First-principles data

EAM (force field) gives CoCu3Al8 (C2) a volume of the unit cell (Z = 2) of 377.7 Å³.
MACE-MPA-0 (machine-learned potential) gives MgZnSi₂O₆ (No. 146) a volume of the unit cell (hexagonal axes) of 275.4 Å³ and a number of formula units Z of 3.
DFT-r2SCAN predicts that CaVC (No. 2) has a volume of the unit cell of 1002 Å³, a number of formula units Z of 16 and a volume per atom of 20.87 Å³.
DFT-r2SCAN gives Nb₃W₃C₅ (No. 8) a volume of the unit cell (Z = 2) of 257.3 Å³.
DFT-r2SCAN gives ordered Ta₀.₂Nb₀.₈Ru (No. 12) a volume of the unit cell (20 atoms) of 315.2 Å³ and a volume per atom of 15.76 Å³.
DFT-r2SCAN predicts that Hf₃Ta₂CuSn₃ (No. 193) has a volume of the unit cell of 346.9 Å³ and a number of formula units Z of 2.
MACE-MPA-0 (machine-learned potential) gives ordered ScGa₀.₅Al₀.₅O₃ (No. 146) a volume of the unit cell (hexagonal axes) of 319.6 Å³ and a number of atoms in the cell of 30.
SCAN predicts that PbVO₂(SeO₃)F (No. 61) has a volume of the unit cell of 1032 Å³ and a number of atoms in the cell of 72.